Formula	Space group	Theory	Remark	Result
KPb2PCl2	P-6m2	PBE+D3(BJ)	-	unit-cell volume (Z = 1) 172.9 Å³
Ru8Ge	C2/m, No. 12	DFT (PBEsol)	doubtful: it relaxed to a cell whose proportions differ from the given one's by over 8%	unit-cell volume (18 atoms) 243.4 Å³; volume per atom 13.52 Å³
Na3TlNi4F12	Amm2, No. 38	PBE+U	-	unit-cell volume (40 atoms) 502.8 Å³
LaRuMnSi2	I-4m2, No. 119	DFT (PBEsol)	-	unit-cell volume (Z = 2) 170.3 Å³
Nb2SiTe4	P2_1/c, No. 14	DFT (PBE)	-	unit-cell volume (Z = 2) 405.7 Å³
TaNbSe5	I4mm, No. 107	DFT (PBEsol)	-	unit-cell volume 543.6 Å³; number of atoms in the cell 14; volume per atom 38.83 Å³
ThO2	Fm-3m	r2SCAN meta-GGA	-	unit-cell volume 175.9 Å³; number of atoms in the cell 12; volume per atom 14.66 Å³
Al4PAs3	P3m1	SevenNet-0 (machine-learned potential)	-	unit-cell volume (8 atoms) 182.8 Å³
MgCu2As2	I4/mmm, No. 139	r2SCAN meta-GGA	-	unit-cell volume (Z = 2) 168.5 Å³
RbKTeO4	Ama2	r2SCAN meta-GGA	-	unit-cell volume (28 atoms) 584.1 Å³
SrGaAlSe4	P4/nbm, No. 125	HSE06 hybrid DFT	-	unit-cell volume 379.6 Å³; number of formula units Z 2
NbPt4	I4/m	r2SCAN+SOC	-	unit-cell volume (10 atoms) 155.9 Å³
orthorhombic perovskite AgNbO3	Pbcm, No. 57	vdW-DF3-opt2	-	unit-cell volume (Z = 8) 488.4 Å³
Ba2MoAgO6	C2/m, No. 12	DFT (PBEsol)	-	unit-cell volume 281.6 Å³; number of atoms in the cell 20; volume per atom 14.08 Å³
BaAuZnGe2	I4mm, No. 107	DFT (PBEsol)	-	unit-cell volume 218.1 Å³; number of formula units Z 2; volume per atom 21.81 Å³
ScGa2N3	Immm	LAK	-	unit-cell volume 124.5 Å³; number of formula units Z 2
MnS	Fm-3m, No. 225	PET-OMat-S (machine-learned potential)	not the ground state	unit-cell volume 123.0 Å³; number of atoms in the cell 8
Mg3ZnO4	Pmmm, No. 47	SCAN+rVV10	-	unit-cell volume 74.23 Å³; number of atoms in the cell 8; volume per atom 9.279 Å³
Cu3Ag2Al4	Imm2, No. 44	PET-OMat-S (machine-learned potential)	-	unit-cell volume (18 atoms) 265.1 Å³
C12H10CuN4O11	P-1, No. 2	r2SCAN+rVV10	-	unit-cell volume 770.6 Å³; number of formula units Z 2
SbB3O6	C2, No. 5	r2SCAN+rVV10	-	unit-cell volume (Z = 2) 214.0 Å³
Hf5CPN3	Cm	DFT (PBE)	-	unit-cell volume (20 atoms) 262.3 Å³
rock-salt ScSe	Fm-3m, No. 225	PET-OMAD-S (machine-learned potential)	-	unit-cell volume (8 atoms) 157.1 Å³
LaTaN2O	P4mm, No. 99	SevenNet-l3i5+D3(BJ) (machine-learned potential)	-	unit-cell volume (Z = 1) 67.63 Å³